Calculated properties

Compound & Symmetry & Case & Theory & Result & measured \\
\hline
Li$_2$CuO$_4$ & #12 & - & PBE & ρ$_{calc}$ 3.46 g/cm3; energy above the convex hull of competing phases 36 meV atom⁻¹; cohesive energy 3.77 eV/atom; density of states at the Fermi level 0.20 per eV per atom & - \\
WSeS & #12 & nanosheet, 1 layer & r2SCAN+D3(BJ) & cleavage energy E$_{cl}$ 0.45 J m-2 & - \\
PbRb$_2$O$_3$ & #36 & - & PBE & ρ$_{calc}$ 5.50 g/cm3; energy above the convex hull of competing phases -48 meV atom⁻¹; cohesive energy 3.50 eV/atom & PbRb2O3 (Pnma): density 5.69 g/cm³ (directly measured, not X-ray density) \\
Ta$_2$ZrCo$_3$Te$_4$ & #156 & - & r2SCAN+rVV10 & V/N 23.2 Å3/atom & - \\
CsTl2Cl6 & Fd-3m & - & HSEsol & formation energy -1.04 eV/atom & - \\
PdRbCs$_6$Te$_2$ & #5 & - & PBE & ρ$_{calc}$ 3.38 g/cm3; energy above the convex hull of competing phases 48 meV atom⁻¹; cohesive energy 1.94 eV/atom & - \\
ScLi$_3$F$_6$ & #146 & no spin & r2SCAN & calculated minimum vertical gap between the valence and conduction bands 7.81 eV & - \\
BiZr$_2$As & #194 & - & r2SCAN & ρ$_{calc}$ 8.37 g/cm3; energy above the convex hull of competing phases -64 meV atom⁻¹; cohesive energy 5.10 eV/atom; density of states at the Fermi level 0.28 per eV per atom & - \\
ordered In$_{0.5}$Ga$_{0.5}$P$_{0.5}$Sb$_{0.5}$ & #99 & on the lattice of InGaAsSb & AM05 & average DOS within approximately ±0.2 eV of the Fermi level 0.384 states/eV per atom; mean Fermi speed 7.637 10⁵ m/s & - \\
SnCu$_2$Cs$_2$O$_4$ & #5 & - & r2SCAN & ρ$_{calc}$ 4.70 g/cm3; energy above the convex hull of competing phases 131 meV atom⁻¹; cohesive energy 3.86 eV/atom & - \\
LiFeO2 & P63mc & - & r2SCAN+U & largest atomic magnetic moment 4.00 μ_B; saturation magnetization 0.00 T; E(lowest non-FM order) − E(FM) -4 meV per magnetic atom & LiFeO2 (tetragonal, I41/amd): ordered moment 4.5 μB (for Fe, 77 K) \\
D03 YMg3 & Fm-3m & - & phonons alone in r2SCAN, at 300 K & electronic mean free path ℓ at T = 300 K calculated with r²SCAN 11.8 nm & - \\
Sc$_2$CaSe$_4$ & #10 & - & r2SCAN+rVV10 & net magnetic moment μ 0.00 μB/atom & - \\
WGeC2 & P3m1 & - & r2SCAN & average DOS within approximately ±0.2 eV of the Fermi level 0.220 states/eV per atom; mean Fermi speed 5.552 10⁵ m/s; directionally averaged bare plasma frequency 3.948 eV; bare in-plane plasma frequency ω$_p$,ab 3.853 eV; Drude ħω_p (c-axis component) 4.131 eV; direction-averaged ρλ 19.18 10⁻¹⁶ Ω m² & - \\
W$_3$Nb$_5$Li$_5$O$_{24}$ & #146 & - & r2SCAN & ρ$_{calc}$ 5.67 g/cm3; energy above the convex hull of competing phases 12 meV atom⁻¹; cohesive energy 6.21 eV/atom & - \\
BeZn2S3 & P3m1 & +3% biaxial strain in the (10-10) plane & LDA & harmonic mean of the directional hole effective masses 0.431 m_e; strain-induced change in total energy 14.87 meV atom⁻¹; mean in-plane stress (negative in compression) 4.790 GPa & - \\